{"formula": "Ga4PtLa", "sg": "Cmcm", "xc": "r2SCAN meta-GGA", "Drude plasma frequency [eV]": 4.68, "root mean square (RMS) electron velocity on the Fermi surface [×10⁵ m/s]": 7.86, "product of electrical resistivity ρ and carrier mean free path λ [×10⁻¹⁶ Ω m²]": 18.7, "minimum plasma frequency [eV]": 3.65, "maximum plasma energy ħω_p [eV]": 5.19, "ρλ along the most favorable axis [×10⁻¹⁶ Ω m²]": 15.7}
{"formula": "Pd2RhHf", "sg": "P4/mmm", "xc": "r2SCAN meta-GGA", "Drude plasma frequency [eV]": 4.28, "root mean square (RMS) electron velocity on the Fermi surface [×10⁵ m/s]": 3.79, "product of electrical resistivity ρ and carrier mean free path λ [×10⁻¹⁶ Ω m²]": 11.7, "minimum plasma frequency [eV]": 4.00, "maximum plasma energy ħω_p [eV]": 4.79, "ρλ along the most favorable axis [×10⁻¹⁶ Ω m²]": 8.78}
{"formula": "In2Pt4ScY", "sg": "P-6m2", "xc": "r2SCAN meta-GGA", "Drude plasma frequency [eV]": 4.56, "root mean square (RMS) electron velocity on the Fermi surface [×10⁵ m/s]": 5.23, "product of electrical resistivity ρ and carrier mean free path λ [×10⁻¹⁶ Ω m²]": 13.9, "minimum plasma frequency [eV]": 3.93, "maximum plasma energy ħω_p [eV]": 4.85, "ρλ along the most favorable axis [×10⁻¹⁶ Ω m²]": 12.4}
{"formula": "In3AgSc12", "sg": "P4/mmm", "xc": "r2SCAN meta-GGA", "Drude plasma frequency [eV]": 2.01, "root mean square (RMS) electron velocity on the Fermi surface [×10⁵ m/s]": 2.11, "product of electrical resistivity ρ and carrier mean free path λ [×10⁻¹⁶ Ω m²]": 29.0, "minimum plasma frequency [eV]": 1.81, "maximum plasma energy ħω_p [eV]": 2.10, "ρλ along the most favorable axis [×10⁻¹⁶ Ω m²]": 26.2}